Y2VMoSi2C in Cm, monoclinic by r2SCAN => cell volume V 240.5 Å³, number of atoms in the cell 14
Al2Ti in Fm-3m, cubic by PBE => cell volume V 239.5 Å³, number of atoms in the cell 12
LiPtGaCl6 in P-31c, trigonal by MACE-MPA-0 (machine-learned potential) => cell volume V (Z = 2) 381.1 Å³, volume per atom 21.17 Å³
platinum monohydride (PtH) in P63/mmc, hexagonal by r2SCAN => cell volume V 36.16 Å³, number of formula units Z 2
ferroelectric orthorhombic hafnium dioxide by TPSS => cell volume V (12 atoms) 133.4 Å³
iron monouranate (FeUO4) in Pbcn, orthorhombic by r2SCAN => cell volume V (Z = 4) 299.5 Å³
Cd4NiO5 in C2/m by r²SCAN+U => cell volume V 244.6 Å³, number of formula units Z 2
Sr2CuAu2 in Immm, orthorhombic by r2SCAN => cell volume V 253.7 Å³, number of formula units Z 2
MgTaCu2 in Fm-3m, cubic by r2SCAN => cell volume V (Z = 4) 234.0 Å³, volume per atom 14.63 Å³
Be2Mg4TeSe2S3 in Cm, monoclinic by PET-OMAD-S (machine-learned potential) => cell volume V (24 atoms) 531.4 Å³, volume per atom 22.14 Å³
α-titanium by PBEsol => cell volume V (2 atoms) 33.38 Å³
Sc6C3S in P21/m, monoclinic by r2SCAN => cell volume V (20 atoms) 331.0 Å³